trigonal AlAgP2Se6 in #163, start: r²SCAN by G0W0@r2SCAN -> minimum over k of Ec(k) − Ev(k) in r2SCAN-based G0W0 2.35 eV, energy difference between the lowest direct and fundamental quasiparticle gaps (G₀W₀, r²SCAN starting point) 0.09 eV
trigonal AlBPSb in #156 by PBEsol+D3(BJ) -> effective mass of electrons 0.26 m₀
BaLuInBr6 in P-31c by PBE -> heat of formation -1.7 eV per atom
KAlO2 in Ima2 by HSE06 -> calculated band-gap energy 5.6 eV
rhombohedral BiNaSSe in #160 by HSE06@PBE -> calculated band-gap energy 1.9 eV
In3GaSb2Se4 in R3m by r2SCAN+rVV10 -> mass density 5.43 g cm⁻³, E_coh per atom 3.23 eV per atom
tetragonal Al8Fe4Zr in #139, spin-paired calculation by r²SCAN -> mass density 4.97 g cm⁻³, E_coh per atom 4.32 eV per atom, DOS(EF) 1.43 per eV per atom
trigonal ordered In0.75Ga0.25Se in #156 by PBE0 -> calculated band-gap energy 1.8 eV
K2PtCl6-type thallium zirconium chloride by r2SCAN+rVV10 -> heat of formation -1.8 eV per atom
orthorhombic RhLiSiO4 in #74 by r²SCAN -> heat of formation -2.1 eV per atom
orthorhombic SrAgO2 in #63 by r2SCAN+rVV10 -> heat of formation -1.6 eV per atom
rhombohedral Zn4KP3 in #166 by r²SCAN -> magnetic moment 0.0 μB per atom
hexagonal potassium antimonide by PBEsol -> minimum optical phonon frequency ω_min at the Γ point (imaginary modes negative) 37.05 cm-1
ScCrN2 in C2/c by r2SCAN+rVV10 -> mass density 5.20 g cm⁻³, decomposition energy ΔEd (compound minus competing phases) 28 meV per atom, E_coh per atom 5.97 eV per atom
Mg2Cu4SnSi in P-6m2, 1 + 1 superlattice by PBE -> heat of formation 0.0 eV per atom
hexagonal WB4 (tungsten tetraboride) in #194 by r²SCAN -> heat of formation -0.2 eV per atom
LuBi2O4F in I-4m2 by HSE06 -> heat of formation -2.2 eV per atom
antifluorite sodium sulphide by G0W0@r2SCAN, before the exciton -> calculated Eg (G0W0, no excitonic correction) 4.78 eV
NbRuC in P-62m by PET-MAD-S 1.6 (machine-learned potential) -> minimum optical phonon frequency ω_min at the Γ point (imaginary modes negative) -28.75 cm-1
hexagonal CrTaN2 in #174 by PBEsol -> magnetic moment 0.3 μB per atom
monoclinic K2ClF6H in #14 by HSE06 -> magnetic moment 0.0 μB per atom
rhombohedral BiBO3 (bismuth orthoborate) in #155 by r2SCAN+rVV10 -> mass density 6.83 g cm⁻³, decomposition energy ΔEd (compound minus competing phases) 56 meV per atom, E_coh per atom 5.43 eV per atom
cubic ZnLa in #221, -0.5% isotropic strain within the (110) plane by PBEsol -> minimum optical phonon frequency ω_min at the Γ point (imaginary modes negative) 121.0 cm-1
hexagonal ZnCu3 in #187 by PBEsol -> calculated band-gap energy 0.0 eV